Within DFT (r2SCAN), BaPt4Si12 [Im-3] is found to have an EFG Vzz (Ba) of 0.00 ×10²¹ V/m², an EFG Vzz (Si) of -2.23 ×10²¹ V/m² and a silicon electric field gradient (EFG) asymmetry parameter of 0.98. Within DFT (r2SCAN), KHf4CN4 [R-3m] is found to have an EFG Vzz (K) of -6.39 ×10²¹ V/m², a potassium electric field gradient (EFG) asymmetry parameter of 0.00, an absolute value of eQV_zz/h at the potassium nucleus of 9.32 MHz, a frequency of the uppermost K NQR line of 4.66 MHz, an EFG Vzz (C) of 0.17 ×10²¹ V/m² and a carbon electric field gradient (EFG) asymmetry parameter of 0.00. Within DFT (r2SCAN), CaY8 [I4/mmm] is found to have an EFG Vzz (Ca) of 0.80 ×10²¹ V/m², a calcium electric field gradient (EFG) asymmetry parameter of 0.38, an absolute value of eQV_zz/h at the calcium nucleus of 0.790 MHz and a frequency of the uppermost Ca NQR line of 0.167 MHz. Within r²SCAN+U+rVV10, Ca3MnCl8 [R-3m] is found to have an EFG Vzz (Ca) of 1.71 ×10²¹ V/m², a calcium electric field gradient (EFG) asymmetry parameter of 0.04, an absolute value of eQV_zz/h at the calcium nucleus of 1.68 MHz, a frequency of the uppermost Ca NQR line of 0.361 MHz, an EFG Vzz (Mn) of 1.20 ×10²¹ V/m² and a manganese electric field gradient (EFG) asymmetry parameter of 0.00. Within DFT (r2SCAN), BaLa2F8 [C2/m] is found to have an EFG Vzz (Ba) of 6.62 ×10²¹ V/m², a barium electric field gradient (EFG) asymmetry parameter of 0.21, an absolute value of eQV_zz/h at the barium nucleus of 37.8 MHz, a frequency of the uppermost Ba NQR line of 19.0 MHz, an EFG Vzz (La) of 9.52 ×10²¹ V/m² and a lanthanum electric field gradient (EFG) asymmetry parameter of 0.23. Na3(CO3)F [R-3c] was studied in DFT (r2SCAN), where its EFG Vzz (O) equals -12.6 ×10²¹ V/m², its oxygen electric field gradient (EFG) asymmetry parameter equals 0.96, its absolute value of eQV_zz/h at the oxygen nucleus equals 7.80 MHz, its frequency of the uppermost O NQR line equals 2.08 MHz, its EFG Vzz (F) equals 1.01 ×10²¹ V/m² and its fluorine electric field gradient (EFG) asymmetry parameter equals 0.00. Within DFT (r2SCAN), Nb2V3Rh [P63/mmc] is found to have an EFG Vzz (Nb) of -0.96 ×10²¹ V/m², a niobium electric field gradient (EFG) asymmetry parameter of 0.00, an absolute value of eQV_zz/h at the niobium nucleus of 7.47 MHz, a frequency of the uppermost Nb NQR line of 1.24 MHz, an EFG Vzz (V) of -2.80 ×10²¹ V/m² and a vanadium electric field gradient (EFG) asymmetry parameter of 0.43. Within r²SCAN+rVV10, CsCuZn2Cl6 [C2/c] is found to have an EFG Vzz (Cs) of 3.35 ×10²¹ V/m², a cesium electric field gradient (EFG) asymmetry parameter of 0.68, an absolute value of eQV_zz/h at the cesium nucleus of 0.278 MHz, a frequency of the uppermost Cs NQR line of 0.057 MHz, an EFG Vzz (Cu) of -7.43 ×10²¹ V/m² and a copper electric field gradient (EFG) asymmetry parameter of 0.43.